We ran DFT-r2SCAN on Ac$_{2}$ZrN$_{2}$S$_{2}$ (I4/mmm) and found that its N 2p orbital occupancy per atom is 4.0, its normalized first moment of the occupied N 2p projected density of states about the VBM is -2.12 eV, its S 3p orbital occupancy per atom is 4.6 and its normalized first moment of the occupied S 3p projected density of states about the VBM is -2.96 eV. When Hf4CO (I41md) is calculated with DFT-r2SCAN, the Hf 5d orbital occupancy per atom is 2.9, the centre of gravity of the occupied Hf 5d states with respect to the Fermi energy is -2.35 eV, the C 2p orbital occupancy per atom is 3.3, the centre of gravity of the occupied C 2p states with respect to the Fermi energy is -3.93 eV, the O 2p orbital occupancy per atom is 4.8 and the centre of gravity of the occupied O 2p states with respect to the Fermi energy is -7.67 eV. We ran r2SCAN+rVV10 on C$_{11}$H$_{11}$IN$_{2}$O$_{2}$ (P$\bar{1}$) and found that its N 2p orbital occupancy per atom is 3.1, its normalized first moment of the occupied N 2p projected density of states about the VBM is -5.52 eV, its I 5p orbital occupancy per atom is 4.9 and its normalized first moment of the occupied I 5p projected density of states about the VBM is -1.85 eV. We ran r2SCAN+U+rVV10 on V$_{2}$Br$_{3}$Cl (C2/m) and found that its V 3d orbital occupancy per atom is 3.7, its normalized first moment of the occupied V 3d projected density of states about the VBM is -0.96 eV, its Br 4p orbital occupancy per atom is 5.4, its normalized first moment of the occupied Br 4p projected density of states about the VBM is -3.35 eV, its Cl 3p orbital occupancy per atom is 5.5 and its normalized first moment of the occupied Cl 3p projected density of states about the VBM is -4.05 eV.